| formula | method | remark | lattice vibrational entropy at 300 K [k_B per atom] | phonon zero-point energy [meV per atom] |
|---|---|---|---|---|
| non-crystalline As–Te–Se (31 at.% As, 11 at.% Te and 58 at.% Se) | r2SCAN+rVV10 | a learned potential made the glass | 5.24 | 24.6 |
| amorphous Ga23La22Te55 oxide | r2SCAN+rVV10 | a learned potential made the glass | 2.89 | 61.4 |
| non-crystalline ZnAlInOx (Zn:Al:In = 64:31:5) | r2SCAN+rVV10 | a learned potential made the glass | 2.44 | 69.2 |
| amorphous Sb32Ag5Se63 | r2SCAN+rVV10 | a learned potential made the glass | 5.46 | 21.5 |
| amorphous Si64Mg27Ca9 oxynitride with 23% N | r2SCAN+rVV10 | a learned potential made the glass | 1.71 | 95.8 |
| non-crystalline ZrTiHfYOx (Zr:Ti:Hf:Y = 36:27:22:15) | r2SCAN+rVV10 | a learned potential made the glass | 2.29 | 68.9 |
| amorphous Si35Ge34Te31 | r2SCAN+rVV10 | a learned potential made the glass | 4.17 | 36.3 |
| non-crystalline Sb–Te (43 at.% Sb and 57 at.% Te) | r2SCAN+rVV10 | a learned potential made the glass | 6.10 | 16.7 |
| amorphous Ta75N25 | r²SCAN | a learned potential made the glass; some cells are partly ordered | 3.74 | 43.1 |
| non-crystalline Ge–Sb–S (23 at.% Ge, 38 at.% Sb and 39 at.% S) | r2SCAN+rVV10 | a learned potential made the glass | 4.57 | 30.3 |
| non-crystalline ZnHfSnOx (Zn:Hf:Sn = 66:17:17) | r2SCAN+rVV10 | a learned potential made the glass | 2.66 | 61.4 |
| non-crystalline WSi (atomic ratio W:Si = 60:40) | r²SCAN | a learned potential made the glass | 3.64 | 39.7 |
| amorphous B53Si47 oxynitride with 32% N | r2SCAN+rVV10 | a learned potential made the glass; the cells have voids | 1.44 | 121 |
| non-crystalline P–Se (12 at.% P and 88 at.% Se) | r2SCAN+rVV10 | a learned potential made the glass | 5.11 | 27.8 |
| non-crystalline HfYTaOx (Hf:Y:Ta = 59:31:10) | r2SCAN+rVV10 | a learned potential made the glass | 2.49 | 65.7 |
| non-crystalline ZrAlNbOx (Zr:Al:Nb = 57:32:11) | r2SCAN+rVV10 | a learned potential made the glass | 2.04 | 75.4 |
| non-crystalline tin indium tungsten oxide (In/(Sn+In+W) = 0.12, W/(Sn+In+W) = 0.08) | r2SCAN+rVV10 | a learned potential made the glass | 2.39 | 69.0 |
| non-crystalline Ge–As–Sb–Te (22 at.% Ge, 29 at.% As, 10 at.% Sb and 39 at.% Te) | r2SCAN+rVV10 | a learned potential made the glass | 5.29 | 22.9 |
| a-Co–Fe–B–C (37 at.% Co, 30 at.% Fe, 28 at.% B and 5 at.% C) | r²SCAN | a learned potential made the glass | 2.67 | 57.5 |
| non-crystalline Ge–S (16 at.% Ge and 84 at.% S) | r2SCAN+rVV10 | a learned potential made the glass | 3.80 | 43.4 |
| non-crystalline As–Te–S (5 at.% As, 50 at.% Te and 45 at.% S) | r2SCAN+rVV10 | a learned potential made the glass | 5.11 | 27.6 |
| a-Fe–B–C (79 at.% Fe, 15 at.% B and 6 at.% C) | r²SCAN | a learned potential made the glass | 2.91 | 49.9 |
| non-crystalline GeAsSe (atomic ratio Ge:As:Se = 30:40:30) | r2SCAN+rVV10 | a learned potential made the glass | 4.57 | 28.7 |
| non-crystalline Si-Al-B-O-N (cation ratio Si:Al:B = 56:23:21, N/(N+O) = 0.4) | r2SCAN+rVV10 | a learned potential made the glass | 1.40 | 110 |